r2SCAN+rVV10 run on La5IrSb2 (Pnma) finished: electrons per atom (filled shells, La 5d) = 2.2, band centre from the Fermi level (filled shells, La 5d) = -2.04 eV, electrons per atom (filled shells, La 4f) = 0.2, band centre from the Fermi level (filled shells, La 4f) = -1.85 eV, electrons per atom (filled shells, Ir 5d) = 7.9, band centre from the Fermi level (filled shells, Ir 5d) = -2.88 eV
r2SCAN run on orthorhombic Ce4O4S3 (Pbam, no. 55), temperature: 600 K finished: lattice thermal conductivity = 1.1 W/(m K), isotopically pure lattice thermal conductivity = 1.1 W/(m K), lattice thermal conductivity in 100 nm grains = 0.98 W/(m K), lattice thermal diffusivity = 0.49 mm²/s, isochoric heat capacity = 2.21 MJ/(m³ K), heat capacity weighted anharmonic linewidth percent of frequency = 7.0
r2SCAN run on hexagonal Gd3MnAlS7 (P6_3, no. 173) finished: quadrupole coupling size (Mn) = 1.74 MHz, highest NQR line (Mn) = 0.522 MHz, field gradient Vzz (Al) = -0.25 ×10²¹ V/m², field gradient's asymmetry (Al) = 0.01, quadrupole coupling size (Al) = 0.897 MHz, highest NQR line (Al) = 0.269 MHz
r2SCAN run on tetragonal Sc2SnO2 (I4/mmm, no. 139) finished: lowest optical vibration at Γ = 58 cm⁻¹, highest vibration at Γ, without the longitudinal shift = 627 cm⁻¹
r2SCAN+D4 run on rhombohedral As2Te2S (R-3m, no. 166) finished: exfoliation energy = 17.2 meV/Å², exfoliation energy without the dispersion term = 5.47 meV/Å²
r2SCAN run on rhombohedral Ca6MgNi (R-3m, no. 166) finished: elastic constant (C11) = 26.7 GPa, elastic constant (C12) = 20.9 GPa, elastic constant (C13) = 9.8 GPa, elastic constant (C33) = 41.4 GPa, elastic constant (C44) = 10.3 GPa, elastic constant (C14) = 1.9 GPa
PBEsol run on monoclinic Ba2SiS2Se2 (P2_1/m, no. 11) finished: mean electron mass = 1.30 m_e
r2SCAN+rVV10 run on triclinic RbSb2Se4 (P-1, no. 2) finished: distance to the next valence band = 0.29 eV